First-principles data

At the HSE06 hybrid DFT level, cubic IrSr2 (space group Fm-3m, no. 225) shows a cell volume V of 379.5 Å³ and a number of formula units Z of 4. At the MACE-MPA-0 (machine-learned potential) level, Nb2AlC MAX phase (space group P63/mmc) shows a cell volume V of 118.3 Å³ and a number of formula units Z of 2. According to DFT-LDA, palladium has a cell volume V (4 atoms) of 56.88 Å³. At the DFT (PBEsol) level, cubic AlCo2Ta (space group Fm-3m, no. 225) shows a cell volume V of 204.2 Å³ and a number of formula units Z of 4.